crystal & space group & method & dimensionless Fröhlich hole–LO-phonon coupling strength & dimensionless Fröhlich coupling strength for conduction electrons \\
\hline
zinc blende InP & - & DFT-r2SCAN & 0.29 & 0.12 \\
monoclinic Cu₂GeS₃ & - & DFT-r2SCAN & 0.24 & 0.11 \\
calcium aluminum oxide Ca₃Al₂O₆ & I4/mmm & DFT-r2SCAN & 3.9 & 2.7 \\
Al4B6O15 & R3 & DFT-r2SCAN & 5.4 & 1.8 \\
barium palladium sulfide BaPd₂S₄ & P2₁/m & DFT-r2SCAN & 1.6 & 1.3 \\